Compound	Space group	Case	Theory	Remark	Result
Zr2Ni2AlSb	I-42d	electrons	r²SCAN+SOC	The undoped crystal's own electrons and holes change the coefficient by 10 μV/K or more up to 10¹⁸ per cm³ at 600 K and up to 10¹⁹ at 900 K, and the second set's often at heavier doping and lower temperature too. Those values hang on the gap, and on giving electrons and holes the same relaxation time. HSE06 gives these bands a gap of 0.71 eV	maximum PF/τ at 300 K 15 ×10¹⁰ W/(m K² s); maximum PF/τ at 600 K 37 ×10¹⁰ W/(m K² s); maximum PF/τ at 900 K 62 ×10¹⁰ W/(m K² s)
sodium hexahydroaluminate	P21/c	n-type carriers	r²SCAN+SOC	-	peak τ-scaled power factor σS²/τ at 600 K under the constraint abs(S) ≥ 100 μV K⁻¹ 7.4 ×10¹⁰ W/(m K² s); peak τ-scaled power factor σS²/τ at 900 K under the constraint abs(S) ≥ 100 μV K⁻¹ 17 ×10¹⁰ W/(m K² s)
HoNaS2	R-3m	p-type carriers	DFT-HSE06	-	maximum PF/τ at 300 K 18 ×10¹⁰ W/(m K² s); maximum PF/τ at 600 K 45 ×10¹⁰ W/(m K² s); maximum PF/τ at 900 K 69 ×10¹⁰ W/(m K² s)
CdSiN2	Pna21	holes	HSE06+SOC	-	maximum PF/τ at 300 K 14 ×10¹⁰ W/(m K² s); maximum PF/τ at 600 K 38 ×10¹⁰ W/(m K² s); maximum PF/τ at 900 K 56 ×10¹⁰ W/(m K² s)
Ga4ZnAs4S	R3m	p-type carriers	r²SCAN+SOC	The undoped crystal's own electrons and holes change the coefficient by 10 μV/K or more up to 10¹⁸ per cm³ at 900 K, and the second set's often at heavier doping and lower temperature too. Those values hang on the gap, and on giving electrons and holes the same relaxation time. r2SCAN usually makes a gap too narrow. HSE06 gives these bands a gap of 1.32 eV	peak τ-scaled power factor σS²/τ at 300 K under the constraint abs(S) ≥ 100 μV K⁻¹ 2.4 ×10¹⁰ W/(m K² s); peak τ-scaled power factor σS²/τ at 600 K under the constraint abs(S) ≥ 100 μV K⁻¹ 9.3 ×10¹⁰ W/(m K² s); peak τ-scaled power factor σS²/τ at 900 K under the constraint abs(S) ≥ 100 μV K⁻¹ 18 ×10¹⁰ W/(m K² s)
Sn2Cd2As3P	C2	p-type carriers	r²SCAN+SOC	The undoped crystal's own electrons and holes change the coefficient by 10 μV/K or more up to 10¹⁸ per cm³ at 300 K, up to 10¹⁹ at 600 K and up to 10¹⁹ at 900 K, and the second set's often at heavier doping and lower temperature too. Those values, of which some even have their sign reversed, hang on the gap, and on giving electrons and holes the same relaxation time. r2SCAN usually makes a gap too narrow. HSE06 gives these bands a gap of 0.50 eV	maximum PF/τ at 300 K 8.8 ×10¹⁰ W/(m K² s); maximum PF/τ at 600 K 31 ×10¹⁰ W/(m K² s); maximum PF/τ at 900 K 56 ×10¹⁰ W/(m K² s)
MoSc6O12	R-3	p-type carriers	r²SCAN+SOC	-	maximum PF/τ at 300 K 18 ×10¹⁰ W/(m K² s); maximum PF/τ at 600 K 25 ×10¹⁰ W/(m K² s); maximum PF/τ at 900 K 28 ×10¹⁰ W/(m K² s)
BaCl2·H2O	Pnma	n-type carriers	r²SCAN+SOC	-	maximum PF/τ at 300 K 4.4 ×10¹⁰ W/(m K² s); maximum PF/τ at 600 K 13 ×10¹⁰ W/(m K² s); maximum PF/τ at 900 K 22 ×10¹⁰ W/(m K² s)